Simulation summary

| Formula | Space group | Method | Result |
|---|---|---|---|
| monoclinic Mn$_{2}$ZnO$_{4}$ | Cm | r2SCAN+U | conventional cell volume 302.1 Å³; number of formula units Z 4 |
| L10 CuAu | P4/mmm | PBE | conventional cell volume (Z = 1) 29.87 Å³ |
| hexagonal Mo$_{3}$RbS$_{3}$ | P6$_{3}$/m | r²SCAN | conventional cell volume (14 atoms) 317.2 Å³ |
| rhombohedral Zn$_{7}$Se$_{3}$Te$_{4}$ | R3m | HISS | conventional cell volume (hexagonal axes, 42 atoms) 1091 Å³ |
| C54-TiSi$_{2}$ | - | r²SCAN | conventional cell volume (Z = 8) 335.7 Å³; volume per atom 13.99 Å³ |
| rhombohedral PbSi$_{3}$ | R3m | MACE-MPA-0 (machine-learned potential) | conventional cell volume (hexagonal axes, Z = 3) 300.7 Å³ |
| orthorhombic Sm$_{3}$CBi | Cmcm | r²SCAN | conventional cell volume 520.0 Å³; number of formula units Z 4; volume per atom 26.00 Å³ |
| orthorhombic Ga$_{2}$PdHf | Cmcm | r²SCAN | conventional cell volume (Z = 4) 262.9 Å³ |
| cubic LiNi | Pm-3m | HSE06 | conventional cell volume 21.79 Å³; number of formula units Z 1 |
| orthorhombic RuLiO$_{2}$ | Pnnm | PBEsol | conventional cell volume 68.43 Å³; number of atoms in the cell 8 |
| monoclinic Sn$_{3}$TiHf$_{4}$O$_{16}$ | P2 | r²SCAN | conventional cell volume 284.4 Å³; number of atoms in the cell 24 |
| BaAl2H8 | R-3m | r²SCAN | conventional cell volume (hexagonal axes, 33 atoms) 434.6 Å³ |
| rhombohedral MoNb$_{3}$S$_{8}$ | R3m | r2SCAN+D3(BJ) | conventional cell volume (hexagonal axes, 36 atoms) 681.8 Å³ |
| tetragonal Cu$_{3}$Nb$_{4}$ | I4/mmm | PET-OMAD-S (machine-learned potential) | conventional cell volume (Z = 2) 209.7 Å³ |
| D023-Ga$_{3}$Zr | I4/mmm | revTPSS | conventional cell volume 267.5 Å³; number of formula units Z 4 |
| hexagonal Ba$_{6}$AsN$_{3}$ | P6$_{3}$/m | r²SCAN | conventional cell volume 666.8 Å³; number of atoms in the cell 20; volume per atom 33.34 Å³ |